Computed values

Al₂NP (P3m1, no. 156), (0001) in-plane biaxial strain of +2%, no out-of-plane cell relaxation | DFT (PBEsol) | energy difference ΔE with respect to the unstrained lattice: 9.088 meV/atom | average of the two in-plane principal stresses (tension taken as positive): 4.758 GPa
AlN, (0001) biaxial strain, ε = +1.2% | r2SCAN+D4 | energy difference ΔE with respect to the unstrained lattice: 4.297 meV/atom | average of the two in-plane principal stresses (tension taken as positive): 5.705 GPa
rock-salt PbTe, (001) biaxial strain, ε = +1% | DFT (PBE) | energy difference ΔE with respect to the unstrained lattice: 2.270 meV/atom | average of the two in-plane principal stresses (tension taken as positive): 1.027 GPa
CdAs₂ (I4₁22, no. 98), (001) in-plane biaxial strain of -2.4%, no out-of-plane cell relaxation | DFT (PBEsol) | energy difference ΔE with respect to the unstrained lattice: 9.205 meV/atom | average of the two in-plane principal stresses (tension taken as positive): -2.427 GPa
rock-salt TaC (Fm-3m), +1.2% uniaxial strain along [001] | MACE-MPA-0 (machine-learned potential) | energy difference ΔE with respect to the unstrained lattice: 3.141 meV/atom | stress along the uniaxial loading direction (positive for tension): 7.405 GPa
GaN, (0001) in-plane biaxial strain of -3%, no out-of-plane cell relaxation | Tersoff (force field) | energy difference ΔE with respect to the unstrained lattice: 34.39 meV/atom | average of the two in-plane principal stresses (tension taken as positive): -17.21 GPa
ordered Ge₀.₂₅Si₀.₇₅ (P4̄m2, no. 115), (110) in-plane biaxial strain of +3.6%, no out-of-plane cell relaxation | PET-OMAD-S (machine-learned potential) | energy difference ΔE with respect to the unstrained lattice: 28.85 meV/atom | average of the two in-plane principal stresses (tension taken as positive): 5.792 GPa
Ta2NbN3 (R32), +2.4% biaxial strain in the (0001) plane | DFT (r2SCAN) | energy difference ΔE with respect to the unstrained lattice: 29.54 meV/atom | average of the two in-plane principal stresses (tension taken as positive): 17.71 GPa
InP, uniaxial [111] strain of -2% | GFN1-xTB (tight binding) | energy difference ΔE with respect to the unstrained lattice: 2.845 meV/atom | stress along the uniaxial loading direction (positive for tension): -1.707 GPa
ordered Mg₀.₅Zn₀.₅O (P3m1, no. 156), (0001) biaxial strain, ε = +1% | rigid-ion Morse (force field) | energy difference ΔE with respect to the unstrained lattice: 1.036 meV/atom | average of the two in-plane principal stresses (tension taken as positive): 1.337 GPa
α-Sn, (001) biaxial strain, ε = -1% | PET-OMAD-S (machine-learned potential) | energy difference ΔE with respect to the unstrained lattice: 1.303 meV/atom | average of the two in-plane principal stresses (tension taken as positive): -0.586 GPa
InBN₂ (P4̄m2, no. 115), (110) in-plane biaxial strain of +1%, no out-of-plane cell relaxation | SevenNet-0 (machine-learned potential) | energy difference ΔE with respect to the unstrained lattice: 2.492 meV/atom | average of the two in-plane principal stresses (tension taken as positive): 3.811 GPa